melilite-type Ba₂MgO₇Si₂, p-type carriers by HSE06 with spin–orbit coupling (remark: The holes are so heavy that they may hop rather than move in bands, which the calculation assumes) → S at carrier concentration 1e+18 cm⁻³ and T = 300 K 773 uV/K, S at carrier concentration 1e+19 cm⁻³ and T = 300 K 574 uV/K, S at carrier concentration 1e+20 cm⁻³ and T = 300 K 376 uV/K, S at carrier concentration 1e+21 cm⁻³ and T = 300 K 176 uV/K